Simulation summary

Q: What does BEEF-vdW give for Pt2TiS2Se4 (space group Cm)?
A: The cell volume V is 420.0 Å³ and the number of atoms in the cell is 18.

Q: What does r2SCAN give for Re2Mo10ThPbSe4S12 (space group P-1)?
A: The cell volume V is 577.5 Å³, the number of formula units Z is 1 and the volume per atom is 19.25 Å³.

Q: What does r2SCAN give for Tl2MgNiAl4F18 (space group P-1)?
A: The cell volume V (Z = 1) is 315.4 Å³.

Task: estimate the PBEsol result for strontium hexafluoroplumbate (space group P312).
Answer: cell volume V (8 atoms) 147.5 Å³ and volume per atom 18.44 Å³

Task: estimate the MACE-MPA-0 (machine-learned potential) result for minrecordite (ZnCaC2O6).
Answer: cell volume V (hexagonal axes, 30 atoms) 335.2 Å³

Task: estimate the PBEsol result for aluminium tantalate (space group Cmmm).
Answer: cell volume V (12 atoms) 124.0 Å³

Task: estimate the rVV10 result for TaNbSi (tantalum niobium silicide) (space group P3m1).
Answer: cell volume V (3 atoms) 54.42 Å³ and volume per atom 18.14 Å³

Task: estimate the PBE result for NaSn2 intermetallic (space group Fd-3m).
Answer: cell volume V 1485 Å³ and number of atoms in the cell 48